Calculated properties

| Formula | Symmetry | Case | Functional | Remark | Result | experiment |
|---|---|---|---|---|---|---|
| BaMoF6 | R-3 | - | PBEsol | - | compression modulus 27 GPa | - |
| La2Pd2PAsO2 | P4mm | - | r2SCAN | - | elastic tensor component C33 107.3 GPa; elastic tensor component C44 37.86 GPa; Hill-averaged Poisson ratio 0.304; longitudinal sound velocity vl (polycrystalline) 4.585 km/s; shear sound speed (polycrystalline) 2.431 km/s; Debye temperature derived from elastic moduli 306.7 K | - |
| K2ZrO3 | Pnma | at 300 K | r2SCAN | - | frequency ω at which the normalized cumulative κL of 100 nm grains reaches 50% 132 cm⁻¹; frequency ω at which the normalized cumulative κL of 100 nm grains reaches 90% 481 cm⁻¹ | - |
| In2SnTe4 | I-4 | - | r2SCAN + spin-orbit coupling | The undoped crystal's own electrons and holes change the coefficient by 10 μV/K or more up to 10¹⁹ per cm³ at 600 K and up to 10¹⁹ at 900 K, and the second set's often at heavier doping and lower temperature too. Those values, of which some even have their sign reversed, hang on the gap, and on giving electrons and holes the same relaxation time. r2SCAN usually makes a gap too narrow. HSE06 gives these bands a gap of 0.66 eV | conductivity-to-relaxation-time ratio (undoped, a direction, 300 K) 0.00061 ×10¹⁸ per Ω m s; conductivity-to-relaxation-time ratio (undoped, a direction, 600 K) 0.11 ×10¹⁸ per Ω m s; conductivity-to-relaxation-time ratio (undoped, a direction, 900 K) 0.76 ×10¹⁸ per Ω m s; c-axis electrical conductivity per relaxation time σ/τ of the undoped material at 300 K 0.00061 ×10¹⁸ per Ω m s; c-axis electrical conductivity per relaxation time σ/τ of the undoped material at 600 K 0.10 ×10¹⁸ per Ω m s; c-axis electrical conductivity per relaxation time σ/τ of the undoped material at 900 K 0.68 ×10¹⁸ per Ω m s | - |
| CdHgMgTe3 | Cm | - | PBEsol | - | lowest zone-centre optic mode frequency (negative when imaginary) 27.64 cm⁻¹ | - |
| HfMn4Ti3 | Fmmm | - | SevenNet-0 (machine-learned potential) | - | modulus of rigidity (Hill average) 35.07 GPa; E_Hill 98.60 GPa; Hill-averaged Poisson ratio 0.406; longitudinal sound velocity vl (polycrystalline) 5.264 km/s; shear sound speed (polycrystalline) 2.099 km/s; Debye temperature derived from elastic moduli 292.8 K | - |
| HgO3Sr2 | R-3m | - | PBEsol | doubtful: two programs disagree under PBEsol | electron effective mass m* 0.90 m_0 | - |
| AgIn3Ni8 | R3m | - | r2SCAN | - | atomic volume 13.3 Å³/atom | - |
| Al2O3 | C2/m | using the Ga2O3 cell parameters | HSE06 | - | calculated E_gap 5.55 eV | unstrained Al2O3 (θ, C2/m): band gap 7.4 eV |
| Li3LuBr6 | R3 | - | PBEsol | doubtful | electron effective mass m* 1.54 m_0 | - |
| tetragonal Ba2ZnN2(110) on trigonal CuScS2(11-20) | - | - | r2SCAN+rVV10 with HSE06 band edges | - | valence band offset of Ba2ZnN2 with respect to CuScS2 0.06 eV; conduction band offset of Ba2ZnN2 with respect to CuScS2 -0.60 eV | - |
| AsLaNi2P | P4/nmm | - | r2SCAN | - | ρλ product along the least favorable axis 38.3 ×10⁻¹⁶ Ω m² | - |
| Al5As2P2Sb | R3m | - | PET-MAD-S 1.6 (machine-learned potential) | - | modulus of rigidity (Hill average) 38.36 GPa; E_Hill 96.67 GPa; elastic tensor component C11 122.3 GPa; elastic tensor component C12 41.71 GPa; elastic tensor component C13 34.17 GPa; elastic tensor component C33 139.6 GPa | - |
| RhIn2 | Fm-3m | on the lattice of AuIn2 | HISS | without LO-TO splitting | maximum zone-center phonon frequency (no LO-TO splitting) 113 cm⁻¹ | - |
| MgNb2O6 | C2/m | - | PBEsol | - | lowest zone-centre optic mode frequency (negative when imaginary) -75.36 cm⁻¹; directionally averaged long-wavelength refractive index 2.114 | - |
| Fe3Ga16Y4 | P4/mmm | - | r2SCAN | - | Vzz at the Y nucleus 1.92 ×10²¹ V/m²; asymmetry parameter of the electric field gradient at Y 0.81 | - |
| In3ScTe6Y2 | C2/m | - | r2SCAN + spin-orbit coupling | The undoped crystal's own electrons and holes change the coefficient by 10 μV/K or more up to 10¹⁹ per cm³ at 300 K, up to 10¹⁹ at 600 K and up to 10²⁰ at 900 K, and the second set's often at heavier doping and lower temperature too. Those values, of which some even have their sign reversed, hang on the overlap, and on giving electrons and holes the same relaxation time. r2SCAN can close a real gap. HSE06 gives these bands no gap | intrinsic carrier density at 300 K 3.7e+19 cm⁻³; intrinsic carrier density at 600 K 5.8e+19 cm⁻³; intrinsic carrier density at 900 K 8.6e+19 cm⁻³ | - |
| Ba2FeO5Y | P21/c | - | HSE06 | - | calculated direct gap Eg^dir 4.39 eV | - |
| Al4AuGe2Sc | R-3m | - | r2SCAN | - | g(EF) 0.21 per eV per atom | - |
| Co3Pt3Ni | R3m | (11-20) surface, 6.6 Å film | PBEsol | - | work function φ 4.89 eV | - |
| VOF3 | P21/c | - | r2SCAN+rVV10 | - | mh* along b 2.0 m_0; hole effective mass at 2° from the a axis 13 m_0 | - |
| MgPbSeTe | P2/m | - | PET-OMat-S (machine-learned potential) | - | modulus of rigidity (Hill average) 23.52 GPa; E_Hill 60.24 GPa; Hill-averaged Poisson ratio 0.281; longitudinal sound velocity vl (polycrystalline) 3.463 km/s; shear sound speed (polycrystalline) 1.913 km/s; Debye temperature derived from elastic moduli 208.2 K | - |
| Co2GaHf2InIr2 | P-4m2 | - | r2SCAN | - | shear modulus 78.8 GPa; Young's modulus of elasticity 208 GPa; Poisson's ratio 0.32; density 13.9 g cm⁻³; inverse volume compressibility 190 GPa; universal elastic anisotropy index 0.63 | - |
| AlBaBiS4 | P21/m | - | r2SCAN+rVV10 | - | splitting of the top two valence bands 0.13 eV | - |